[rVV10] C6H8N2 (P21/c) (remark: without LO-TO splitting): top optical phonon = 3054 cm⁻¹
[SevenNet-0 (machine-learned potential)] Heusler AlCo2Ti, +1.2% biaxial strain in the (001) plane (remark: without LO-TO splitting): top optical phonon = 228 cm⁻¹
[PET-OMat-S (machine-learned potential)] SnNi2Hf2 (Cmmm) (remark: without LO-TO splitting): top optical phonon = 245 cm⁻¹
[r2SCAN] AgPdS2O8 (C2/m) (remark: without LO-TO splitting): top optical phonon = 1260 cm⁻¹
[PET-OMAD-S (machine-learned potential)] Y2ZnAl (P4/mmm) (remark: without LO-TO splitting): top optical phonon = 236 cm⁻¹
[r2SCAN] Sc2LaCs3S6 (Cm) (remark: without LO-TO splitting): top optical phonon = 289 cm⁻¹
[PBEsol] ordered Ga0.5Al0.5Sb (P3m1) (remark: without LO-TO splitting): top optical phonon = 316 cm⁻¹
[PET-OMat-S (machine-learned potential)] Sn2In7 (P-31m), +1.6% biaxial strain in the (11-20) plane (remark: without LO-TO splitting): top optical phonon = 87 cm⁻¹
[PBEsol] In3Ni3Rh3ScY2 (Imm2), +0.5% biaxial strain in the (010) plane (remark: without LO-TO splitting): top optical phonon = 231 cm⁻¹
[PET-OMAD-S (machine-learned potential)] AlZn4Au5 (P4/mmm) (remark: without LO-TO splitting): top optical phonon = 242 cm⁻¹
[r2SCAN] barium hexafluorozirconate (Cmme) (remark: has imaginary modes; without LO-TO splitting): top optical phonon = 555 cm⁻¹
[PBEsol] AlHf2C (R-3m) (remark: without LO-TO splitting): top optical phonon = 612 cm⁻¹